Crystal, Space group, Functional, Result
monoclinic platinum gallium boride Pt₃GaB, "P2₁/m, #11", r²SCAN, ρλ figure of merit along the worst transport axis 30.1 ×10⁻¹⁶ Ω m²
orthorhombic ordered Hf₀.₅Zr₁.₅Ni, "Fmm2, #42", r²SCAN, ρλ figure of merit along the worst transport axis 19.8 ×10⁻¹⁶ Ω m²
orthorhombic La-Sc compound LaSc, "Cmcm, #63", r²SCAN, ρλ figure of merit along the worst transport axis 101 ×10⁻¹⁶ Ω m²
tetragonal strontium palladium indium germanide Sr₂Pd₄InGe₃, "P4̄m2, #115", r²SCAN, ρλ figure of merit along the worst transport axis 28.6 ×10⁻¹⁶ Ω m²
trigonal Co-Ni-Cu compound Co₄Ni₇Cu, "P3̄m1, #164", r²SCAN, ρλ figure of merit along the worst transport axis 14.2 ×10⁻¹⁶ Ω m²; current spin polarization 42 %
orthorhombic Pt-Sn compound PtSn₂, "Pnnm, #58", r²SCAN, ρλ figure of merit along the worst transport axis 12.4 ×10⁻¹⁶ Ω m²
monoclinic Ba-Sn-Bi compound BaSn₂Bi, "Cm, #8", r2SCAN+rVV10, ρλ figure of merit along the worst transport axis 42.0 ×10⁻¹⁶ Ω m²
tetragonal Ta-V-W compound Ta₆VW, "I4/mmm, #139", r²SCAN, ρλ figure of merit along the worst transport axis 9.80 ×10⁻¹⁶ Ω m²
orthorhombic Ca₂MgPtAl₃Ge₂, "Amm2, #38", r²SCAN, ρλ figure of merit along the worst transport axis 26.0 ×10⁻¹⁶ Ω m²
hexagonal Pd-Al-Sn compound Pd₆AlSn₂, "P6̄2m, #189", r²SCAN, ρλ figure of merit along the worst transport axis 14.3 ×10⁻¹⁶ Ω m²
monoclinic titanium indium antimonide Ti₈In₂Sb, "C2/m, #12", r²SCAN, ρλ figure of merit along the worst transport axis 86.7 ×10⁻¹⁶ Ω m²
tetragonal Y-Ni-Ir-Ga compound Y₂Ni₄IrGa₃, "P4̄m2, #115", r²SCAN, ρλ figure of merit along the worst transport axis 26.0 ×10⁻¹⁶ Ω m²; current spin polarization 8 %
monoclinic Pd-Zn compound PdZn₂, "C2/c, #15", r²SCAN, ρλ figure of merit along the worst transport axis 17.3 ×10⁻¹⁶ Ω m²
orthorhombic Mg-Pd-In compound Mg₆PdIn₅, "Cmmm, #65", r²SCAN, ρλ figure of merit along the worst transport axis 13.5 ×10⁻¹⁶ Ω m²
orthorhombic Ca-In-Sn compound CaIn₆Sn₅, "Immm, #71", r²SCAN, ρλ figure of merit along the worst transport axis 16.1 ×10⁻¹⁶ Ω m²
monoclinic La-Ir-Pd-Sn compound LaIrPdSn₂, "P2₁/m, #11", r²SCAN, ρλ figure of merit along the worst transport axis 33.1 ×10⁻¹⁶ Ω m²
tetragonal Ca-Hf-Pd compound CaHf₄Pd₅, "P4/mmm, #123", r²SCAN, ρλ figure of merit along the worst transport axis 16.2 ×10⁻¹⁶ Ω m²
BaPdAgSn2, P4/nmm, r²SCAN, ρλ figure of merit along the worst transport axis 26.3 ×10⁻¹⁶ Ω m²
monoclinic Zr₈ON₂, "C2/m, #12", r²SCAN, ρλ figure of merit along the worst transport axis 27.2 ×10⁻¹⁶ Ω m²
orthorhombic Lu-Os-Al compound LuOs₂Al₁₀, "Cmcm, #63", r²SCAN, ρλ figure of merit along the worst transport axis 46.8 ×10⁻¹⁶ Ω m²
orthorhombic Ba₄MgSbO₈, "Cmmm, #65", r²SCAN, ρλ figure of merit along the worst transport axis 312 ×10⁻¹⁶ Ω m²; current spin polarization -100 %
orthorhombic Sc₂FeRu₂Rh₃B₂, "Pbam, #55", r²SCAN, ρλ figure of merit along the worst transport axis 41.9 ×10⁻¹⁶ Ω m²
orthorhombic La-Ni-Zn compound La₂Ni₅Zn₅, "Pmmm, #47", r²SCAN, ρλ figure of merit along the worst transport axis 19.7 ×10⁻¹⁶ Ω m²
tetragonal V-Mo-Au compound V₅Mo₄Au, "P4/mmm, #123", r²SCAN, ρλ figure of merit along the worst transport axis 21.2 ×10⁻¹⁶ Ω m²; current spin polarization -13 %
orthorhombic Y-Cu-Al compound Y₂Cu₃Al, "Fmmm, #69", r²SCAN, ρλ figure of merit along the worst transport axis 13.8 ×10⁻¹⁶ Ω m²
Zn6InGa2, P4/mmm, r²SCAN, ρλ figure of merit along the worst transport axis 9.71 ×10⁻¹⁶ Ω m²
L10 PdAu, -, r²SCAN, ρλ figure of merit along the worst transport axis 12.7 ×10⁻¹⁶ Ω m²
orthorhombic La-Ni-Pd compound LaNi₄Pd, "Cmmm, #65", r²SCAN, ρλ figure of merit along the worst transport axis 17.2 ×10⁻¹⁶ Ω m²; current spin polarization 11 %
Ba2ZnAl7, P-4m2, r²SCAN, ρλ figure of merit along the worst transport axis 76.0 ×10⁻¹⁶ Ω m²
La4NS3, Cmmm, r²SCAN, ρλ figure of merit along the worst transport axis 26.3 ×10⁻¹⁶ Ω m²
monoclinic calcium yttrium scandium selenide CaYSc₂Se₄, "P2/m, #10", r²SCAN, ρλ figure of merit along the worst transport axis 17.2 ×10⁻¹⁶ Ω m²
monoclinic Ni-Pt compound Ni₇Pt₅, "P2, #3", r²SCAN, ρλ figure of merit along the worst transport axis 12.3 ×10⁻¹⁶ Ω m²; current spin polarization 22 %